Task: estimate the PET-OMat-S (machine-learned potential) result for PdNi2AuIn2 (Cmmm).
Answer: volume of the unit cell (Z = 2) 219.8 Å³ and volume per atom 18.32 Å³

Task: estimate the MACE-MPA-0 (machine-learned potential) result for MgAu$_{2}$SiSSe$_{3}$ (Cm, no. 8).
Answer: volume of the unit cell 396.2 Å³, number of atoms in the cell 16 and volume per atom 24.76 Å³

Q: What does r²SCAN give for magnesium perchlorate (Mg(ClO$_{4}$)$_{2}$) (R$\bar{3}$, no. 148)?
A: The volume of the unit cell (hexagonal axes) is 450.4 Å³ and the number of formula units Z is 3.

Task: estimate the r²SCAN result for Be$_{2}$Zn$_{3}$CdSe$_{4}$Te$_{2}$ (P1, no. 1).
Answer: volume of the unit cell 281.8 Å³, number of formula units Z 1 and volume per atom 23.48 Å³

Q: What does DFT-LDA give for Pb$_{4}$GeSe$_{2}$Te$_{3}$ (R3m, no. 160)?
A: The volume of the unit cell (hexagonal axes) is 862.8 Å³ and the number of formula units Z is 3.

Task: estimate the r²SCAN result for Ge$_{2}$Si (I$\bar{4}$m2, no. 119).
Answer: volume of the unit cell 261.6 Å³ and number of formula units Z 4

Q: What does r²SCAN give for MgP$_{2}$H$_{4}$ (I$\bar{4}$m2, no. 119)?
A: The volume of the unit cell (Z = 2) is 281.7 Å³.

Q: What does GGA-PBEsol give for chalcopyrite CuGaSe2 (I-42d)?
A: The volume of the unit cell is 343.5 Å³ and the number of formula units Z is 4.

Q: What does r²SCAN give for Cs$_{4}$MgC$_{16}$ (P$\bar{3}$m1, no. 164)?
A: The volume of the unit cell (21 atoms) is 492.7 Å³.

Q: What does r²SCAN give for HfAuAl (Pnma, no. 62)?
A: The volume of the unit cell (Z = 4) is 214.7 Å³ and the volume per atom is 17.89 Å³.

Task: estimate the HSE06+D3 result for CdGaSbTe (Pmn21).
Answer: volume of the unit cell 242.5 Å³, number of formula units Z 2 and volume per atom 30.31 Å³

Task: estimate the rev-vdW-DF2 result for TaMoS$_{4}$ (Pmma, no. 51).
Answer: volume of the unit cell (Z = 2) 223.7 Å³